Simulation summary

* ZrV2Al2 (#127): HSE06 lowest optical phonon at the zone centre (negative if imaginary) 90.56 cm⁻¹
* LuMn2Sb2 (#164): HSE06 calculated band gap 0.00 eV
* SrRh2Sn2 (#129): PBEsol with spin–orbit coupling superconducting gap 0.024 meV, London penetration depth 65 nm, coherence length 2900 nm, Sommerfeld coefficient with phonon enhancement 7.9 mJ/(K² mol of formula units), states of both spins at Fermi level 0.48 per eV per atom, plasma energy 3.6 eV
* CaPtGeO6 (#163): r2SCAN (remark: without LO-TO splitting) highest zone-center phonon 685 cm-1
* CaLaPd2Al4 (#38): r2SCAN permittivity at 633 nm (ε1) -0.38, permittivity at 633 nm (ε2) 17
* AuGe2O3(BO3) (#15): r2SCAN density 6.29 g/cm³, energy above competing phases 81 meV/atom, cohesive energy 5.10 eV/atom
* Ba2V2OSe2F2 (I4/mmm): r2SCAN distance to the next valence band of its spin 0.16 eV
* Ba3Sr2Mg2Au4 (#164): r²SCAN+rVV10 layer strain when freed -0.5 %, layer spacing in the crystal 19.69 Å, shortest contact between layers 4.27 Å